We ran r²SCAN+rVV10 on Sc2Ni3Si (space group No. 194) and found that its conventional cell volume (Z = 2) is 162.1 Å³ and its volume per atom is 13.51 Å³.